Crystal & Space group & Theory & Result \\
\hline
La2NiBi4 & P-4m2 & r2SCAN+rVV10 & mean Bader basin volume (La) 23.8 Å³; mean Bader basin volume (Ni) 16.1 Å³; mean Bader basin volume (Bi) 35.2 Å³ \\
Ba2InSn2 & C2/m & r2SCAN & mean Bader basin volume (Ba) 31.6 Å³; mean Bader basin volume (In) 31.2 Å³; mean Bader basin volume (Sn) 42.8 Å³ \\
FeCoPt₂ & P4/mmm & r2SCAN & mean Bader basin volume (Fe) 9.7 Å³; mean Bader basin volume (Co) 10.3 Å³; mean Bader basin volume (Pt) 17.3 Å³ \\
TaCrFe₄ & P3̄m1 & r2SCAN & mean Bader basin volume (Ta) 15.2 Å³; mean Bader basin volume (Cr) 12.6 Å³; mean Bader basin volume (Fe) 12.9 Å³ \\
MgPtAl5 & P4/mmm & r2SCAN & mean Bader basin volume (Mg) 5.9 Å³; mean Bader basin volume (Pt) 39.2 Å³; mean Bader basin volume (Al) 15.1 Å³ \\
Th₂GeSe & R3̄m & r2SCAN+rVV10 & mean Bader basin volume (Th) 24.4 Å³; mean Bader basin volume (Ge) 30.2 Å³; mean Bader basin volume (Se) 29.6 Å³ \\
VMnCo₂ & Fm3̄m & r2SCAN & mean Bader basin volume (V) 9.8 Å³; mean Bader basin volume (Mn) 11.0 Å³; mean Bader basin volume (Co) 13.3 Å³ \\
Ca2Pt2As & Immm & r2SCAN & mean Bader basin volume (Ca) 13.4 Å³; mean Bader basin volume (Pt) 26.3 Å³; mean Bader basin volume (As) 24.8 Å³ \\
Sr₂Au₂Ge & C2/m & r2SCAN & mean Bader basin volume (Sr) 20.4 Å³; mean Bader basin volume (Au) 34.3 Å³; mean Bader basin volume (Ge) 27.7 Å³ \\
Ba₄CoTa₁₀O₃₀ & Imm2 & r2SCAN+U & mean Bader basin volume (Ba) 22.7 Å³; mean Bader basin volume (Co) 10.2 Å³; mean Bader basin volume (Ta) 9.0 Å³; mean Bader basin volume (O) 13.7 Å³ \\
La₃Rh₂Cu₂Ge₂Si₂ & Immm & r2SCAN & mean Bader basin volume (La) 21.7 Å³; mean Bader basin volume (Rh) 19.2 Å³; mean Bader basin volume (Cu) 18.1 Å³; mean Bader basin volume (Ge) 23.6 Å³; mean Bader basin volume (Si) 15.1 Å³ \\
K₆AlP₃ & P2₁/m & r2SCAN+rVV10 & mean Bader basin volume (K) 22.4 Å³; mean Bader basin volume (Al) 10.4 Å³; mean Bader basin volume (P) 46.8 Å³ \\
SrPtH₂Cl₈ & P1̄ & r2SCAN+rVV10 & mean Bader basin volume (Sr) 19.6 Å³; mean Bader basin volume (Pt) 14.3 Å³; mean Bader basin volume (H) 2.9 Å³; mean Bader basin volume (Cl) 30.4 Å³ \\
C₃₂H₂₈N₁₀O₄S₂ & P1̄ & r2SCAN+rVV10 & mean Bader basin volume (C) 10.5 Å³; mean Bader basin volume (H) 5.7 Å³; mean Bader basin volume (O) 17.8 Å³; mean Bader basin volume (N) 15.6 Å³; mean Bader basin volume (S) 5.6 Å³ \\
Na3Tl3CdCl8 & R-3m & r2SCAN+rVV10 & mean Bader basin volume (Na) 9.2 Å³; mean Bader basin volume (Tl) 31.2 Å³; mean Bader basin volume (Cd) 16.0 Å³; mean Bader basin volume (Cl) 32.5 Å³ \\
LaNiC & P1̄ & r2SCAN & mean Bader basin volume (La) 22.0 Å³; mean Bader basin volume (Ni) 18.2 Å³; mean Bader basin volume (C) 12.7 Å³ \\
Ni3Tl2S2 & R-3m & r2SCAN & mean Bader basin volume (Ni) 11.8 Å³; mean Bader basin volume (Tl) 22.3 Å³; mean Bader basin volume (S) 20.3 Å³ \\
FeCo₂Zn & P4/mmm & r2SCAN & mean Bader basin volume (Fe) 10.7 Å³; mean Bader basin volume (Co) 11.9 Å³; mean Bader basin volume (Zn) 11.7 Å³ \\
LaNi2As2 & P4/nmm & r2SCAN & mean Bader basin volume (La) 20.3 Å³; mean Bader basin volume (Ni) 13.2 Å³; mean Bader basin volume (As) 19.2 Å³ \\
Ca₂BiPdO₆ & P2₁/c & r2SCAN & mean Bader basin volume (Ca) 11.7 Å³; mean Bader basin volume (Bi) 13.7 Å³; mean Bader basin volume (Pd) 11.4 Å³; mean Bader basin volume (O) 13.2 Å³ \\
La₂NiIn₁₀ & I4/mmm & r2SCAN & mean Bader basin volume (La) 27.4 Å³; mean Bader basin volume (Ni) 17.0 Å³; mean Bader basin volume (In) 26.6 Å³ \\
Ba₂IrInN & P4/mmm & r2SCAN+rVV10 & mean Bader basin volume (Ba) 26.9 Å³; mean Bader basin volume (Ir) 28.6 Å³; mean Bader basin volume (In) 37.3 Å³; mean Bader basin volume (N) 12.9 Å³ \\
CaB₂S₄ & P2₁/c & r2SCAN & mean Bader basin volume (Ca) 14.3 Å³; mean Bader basin volume (B) 3.6 Å³; mean Bader basin volume (S) 26.0 Å³ \\
Zr₃Co₂RuGa₃ & P6̄2m & r2SCAN & mean Bader basin volume (Zr) 14.0 Å³; mean Bader basin volume (Co) 17.2 Å³; mean Bader basin volume (Ru) 19.2 Å³; mean Bader basin volume (Ga) 16.0 Å³ \\
Ca₄PtAu & P4/mmm & r2SCAN & mean Bader basin volume (Ca) 17.2 Å³; mean Bader basin volume (Pt) 53.0 Å³; mean Bader basin volume (Au) 54.4 Å³ \\
Ba₂Pd₄Sb₃P & P4̄m2 & r2SCAN & mean Bader basin volume (Ba) 25.4 Å³; mean Bader basin volume (Pd) 21.4 Å³; mean Bader basin volume (Sb) 25.5 Å³; mean Bader basin volume (P) 21.5 Å³ \\
Ba3RhIn & C2/m & r2SCAN & mean Bader basin volume (Ba) 34.4 Å³; mean Bader basin volume (Rh) 37.6 Å³; mean Bader basin volume (In) 56.1 Å³ \\
Cs2NaCl3 & Cmcm & r2SCAN+rVV10 & mean Bader basin volume (Cs) 37.2 Å³; mean Bader basin volume (Na) 9.9 Å³; mean Bader basin volume (Cl) 38.3 Å³ \\
Y₂Au₃Si₂ & C2/m & r2SCAN & mean Bader basin volume (Y) 15.2 Å³; mean Bader basin volume (Au) 23.2 Å³; mean Bader basin volume (Si) 17.5 Å³ \\
TiAs₂ & Pnma & r2SCAN & mean Bader basin volume (Ti) 10.1 Å³; mean Bader basin volume (As) 20.2 Å³ \\
Ca₅Cu₂In & I4/mcm & r2SCAN & mean Bader basin volume (Ca) 17.7 Å³; mean Bader basin volume (Cu) 37.2 Å³; mean Bader basin volume (In) 67.0 Å³ \\
Pd₂Te₃ & Cmcm & r2SCAN+rVV10 & mean Bader basin volume (Pd) 20.9 Å³; mean Bader basin volume (Te) 32.6 Å³ \\